DFT results

Calculations on MgMnRhPt in F-43m, #216 with MACE-MPA-0 (machine-learned potential) yield a unit cell volume (16 atoms) of 237.7 Å³.
With DFT (r2SCAN), we obtain for Sc2CuZn16 in R3m, #160 a unit cell volume (hexagonal axes) of 840.8 Å³, a number of formula units Z of 3 and a volume per atom of 14.75 Å³.
With DFT (PBEsol), we obtain for η-Ti3N2 a unit cell volume (hexagonal axes, 15 atoms) of 164.0 Å³.
Calculations on Zr4RhP in P4/mcc, #124 with DFT (r2SCAN) yield a unit cell volume of 231.0 Å³, a number of formula units Z of 2 and a volume per atom of 19.25 Å³.
With SevenNet-0 (machine-learned potential), we obtain for PbSWO6 in P3, #143 a unit cell volume (9 atoms) of 140.3 Å³ and a volume per atom of 15.59 Å³.
With r²SCAN+U, we obtain for Mg8V5O16 in P1 a unit cell volume (29 atoms) of 294.1 Å³.
With DFT (r2SCAN), we obtain for Tl10Sr9O14 in C2/m, #12 a unit cell volume (66 atoms) of 1355 Å³.
Calculations on Bi2SbGaS6 in R3m with rVV10 yield a unit cell volume (hexagonal axes, Z = 3) of 736.4 Å³.
Calculations on Fe3Ge in Pm-3m with SevenNet-l3i5 (machine-learned potential) yield a unit cell volume of 48.95 Å³ and a number of atoms in the cell of 4.
Calculations on Ca4N2ClI in R-3m, #166 with hybrid DFT (HSE06) yield a unit cell volume (hexagonal axes, 24 atoms) of 503.4 Å³ and a volume per atom of 20.97 Å³.
Calculations on NaCaPt2Cd in Pmmm, #47 with DFT (r2SCAN) yield a unit cell volume of 216.0 Å³ and a number of formula units Z of 2.
Calculations on Na2LiGa in Fm-3m, #225 with DFT (r2SCAN) yield a unit cell volume (Z = 4) of 385.9 Å³.
With DFT (r2SCAN), we obtain for Mn3FeAs4 in P2/m, #10 a unit cell volume (Z = 1) of 133.9 Å³.
Calculations on TbB4 in P4/mbm with revTPSS yield a unit cell volume of 200.4 Å³ and a number of atoms in the cell of 20.
Calculations on ZnSc6S4 in C2/m with DFT (r2SCAN) yield a unit cell volume of 422.0 Å³ and a number of formula units Z of 2.
Calculations on YRhGe in Pnma, #62 with DFT (r2SCAN) yield a unit cell volume of 224.6 Å³ and a number of formula units Z of 4.